When rock salt zirconium monoarsenide is calculated with r2SCAN, the unit cell volume is 162.7 Å³ and the number of atoms in the cell is 8.
We ran r2SCAN on orthorhombic Ca2Hg (Pnma) and found that its unit cell volume (12 atoms) is 374.4 Å³ and its volume per atom is 31.20 Å³.
We ran r2SCAN+D3(BJ) on monoclinic MnC2O6 (P21/c) and found that its unit cell volume is 240.0 Å³ and its number of atoms in the cell is 18.
We ran r2SCAN on KLaS2 (R-3m) and found that its unit-cell volume (hexagonal axes) is 350.1 Å³ and its number of formula units Z is 3.
We ran OFR2 on rhombohedral TaNbMo3 (R3m) and found that its volume of the conventional unit cell (hexagonal axes) is 244.1 Å³ and its number of formula units Z is 3.
We ran LDA on tetragonal Ca2IrH5 (I4mm) and found that its unit cell volume is 177.3 Å³ and its number of atoms in the cell is 16.
We ran r2SCAN on triclinic BaMgMoO5 (P-1) and found that its conventional cell volume is 993.9 Å³ and its number of formula units Z is 8.
When monoclinic BiSbSeTe2 (Cm) is calculated with MACE-MPA-0+D3(BJ) (machine-learned potential), the conventional cell volume is 932.1 Å³ and the number of formula units Z is 6.
We ran r2SCAN+U on monoclinic ZnCo3Fe7GeO16 (Cm) and found that its unit cell volume is 601.4 Å³ and its number of atoms in the cell is 56.
When tetragonal CsNaCdS2 (I-4m2) is calculated with LDA, the volume of the unit cell is 254.8 Å³ and the number of atoms in the cell is 10.
We ran PET-OMat-S (machine-learned potential) on scheelite-type ScVO4 (I41/a) and found that its unit cell volume is 260.0 Å³ and its number of formula units Z is 4.
We ran revTPSS on ceria (CeO2) (Fm-3m) and found that its volume of the unit cell is 160.8 Å³ and its number of atoms in the cell is 12.
We ran MACE-MPA-0 (machine-learned potential) on orthorhombic Ta2AsP (Imm2) and found that its cell volume is 132.1 Å³ and its number of formula units Z is 2.
When cubic LuPtCu4 (F-43m) is calculated with PBEsol, the unit-cell volume (24 atoms) is 328.4 Å³ and the volume per atom is 13.68 Å³.
We ran PBEsol on KVBr5Cl (Imm2) and found that its unit-cell volume (Z = 2) is 484.3 Å³ and its volume per atom is 30.27 Å³.
When orthorhombic Rh5V3O16 (Cmmm) is calculated with r2SCAN+rVV10, the unit-cell volume is 482.4 Å³ and the number of formula units Z is 2.
When cubic yttrium monosulfide (F-43m) is calculated with PBEsol, the unit-cell volume is 220.5 Å³ and the number of formula units Z is 4.
We ran GFN1-xTB (tight binding) on GeSi7C8 (P3m1) and found that its volume of the conventional unit cell is 182.6 Å³ and its number of formula units Z is 1.
We ran HISS+SOC on tetragonal Pt2PdGa (P4/mmm) and found that its conventional cell volume is 58.53 Å³ and its number of formula units Z is 1.
We ran PET-OMAD-S+D3(BJ) (machine-learned potential) on orthorhombic Zn3SSe2 (Cmc21) and found that its volume of the conventional unit cell is 494.6 Å³ and its number of formula units Z is 4.
We ran PBE on MnZn4S5 (P63mc) and found that its unit-cell volume (20 atoms) is 411.0 Å³.
We ran AM05 on monoclinic YAgTe2 (P2/m) and found that its volume of the conventional unit cell (8 atoms) is 241.0 Å³ and its volume per atom is 30.13 Å³.
When orthorhombic NbW4Mo2 (Fmm2) is calculated with r2SCAN, the unit cell volume is 450.3 Å³ and the number of atoms in the cell is 28.
We ran LDA on double perovskite Ba2ScNbO6 and found that its unit cell volume is 542.1 Å³ and its number of atoms in the cell is 40.
When Mn2ZnAl (P4/mmm) is calculated with PBE, the unit cell volume is 53.30 Å³, the number of atoms in the cell is 4 and the volume per atom is 13.33 Å³.
When cubic CuPt3Cd8 (Pm-3m) is calculated with PET-OMAD-S (machine-learned potential), the unit-cell volume is 249.6 Å³, the number of atoms in the cell is 12 and the volume per atom is 20.80 Å³.
We ran PBEsol on tetragonal HfTaMn2 (P4/mmm) and found that its volume of the conventional unit cell is 57.75 Å³ and its number of atoms in the cell is 4.
When tetragonal Pd8Al17Si4 (I41/a) is calculated with r2SCAN, the cell volume is 1776 Å³ and the number of atoms in the cell is 116.
When tetragonal La2Fe2O3S2 (I4/mmm) is calculated with r2SCAN, the conventional cell volume is 292.3 Å³, the number of formula units Z is 2 and the volume per atom is 16.24 Å³.
We ran r2SCAN on NiAlGe (F-43m) and found that its unit-cell volume is 174.7 Å³ and its number of atoms in the cell is 12.
We ran PET-OMAD-S (machine-learned potential) on cubic RuPdSb (F-43m) and found that its cell volume V (Z = 4) is 218.1 Å³.
When monoclinic ZrTiAg (Cm) is calculated with PBEsol, the conventional cell volume is 111.1 Å³ and the number of atoms in the cell is 6.